Simulation summary

crystal & symmetry & system & method & remark & result \\
\hline
silver zinc indium fluoride (AgZnInF6) & P-31c, No. 163 & - & DFT (r2SCAN) & - & field gradient Vzz (In) 5.34 ×10²¹ V/m²; field gradient's asymmetry (In) 0.00; quadrupole coupling size (In) 99.7 MHz; highest NQR line (In) 16.6 MHz; field gradient Vzz (F) -7.40 ×10²¹ V/m²; field gradient's asymmetry (F) 0.55 \\
BaCaZnNSb & P2_1/m, No. 11 & - & optB88-vdW & doubtful: it includes the strain energy of another functional's geometry & energy of mixing from Ca2ZnNSb and Ba2ZnNSb in the P21/m structure -13.03 meV/atom \\
Zn0.633Sn0.367O & P6_3mc, No. 186 & random mixed crystal & DFT (r2SCAN) & The cell didn't keep the structure that is given, since its atoms moved up to 1.8 Å from their sites, the atoms of one kind of site moved 0.42 Å together and it was strained by 6%, so its values are those of a distorted form & volume 14 Å³/atom \\
Sr3Rh2Zn intermetallic & R-3c, No. 167 & - & DFT (r2SCAN) & - & electrons per atom (filled shells, Rh 4d) 9.0; band centre from the Fermi level (filled shells, Rh 4d) -1.68 eV; electrons per atom (filled shells, Zn 3d) 10; band centre from the Fermi level (filled shells, Zn 3d) -7.17 eV \\
neptunium fluoride (NpF4) & C2/c, No. 15 & - & r²SCAN+U & - & nearest neighbours (Np–F) 2.22 Å \\
Ag3Ge5As4P2 & I-42m, No. 121 & - & DFT (r2SCAN) & - & density 5.84 g/cm³; energy above competing phases 17 meV/atom; cohesive energy 3.34 eV/atom \\
Sc5Ge2 & C2/c & (110) surface & r²SCAN+rVV10 & - & surface energy 1.5 J/m2 \\
Ti3Co6NiPt2 & C2/m & - & DFT (r2SCAN) & doubtful & density of states within about 0.4 eV of the Fermi level 0.524 states/eV per atom; spin polarisation near the Fermi level -82.34 %; highest zone-centre vibration of the computed cell 292.2 cm⁻¹; largest spin moment on one atom 1.420 μB; energy of mixing from TiCo2Pt and TiCo2Ni in the P4/mmm structure 10.21 meV/atom \\